Calculated properties

Task: estimate the MACE-MPA-0 (machine-learned potential) result for the (101̄0) face of cadmoselite (cadmium selenide) (slab thickness = 3.8 Å).
Answer: surface energy 0.19 J/m²